With r2SCAN with independent particles and HSE06's gap, where absorption reaches 1 per μm, we obtain for LuTaO4 in P2/c (remark: by direct transitions alone, 0.16 eV above the indirect gap) an E(α = 1 μm⁻¹) of 6.20 eV.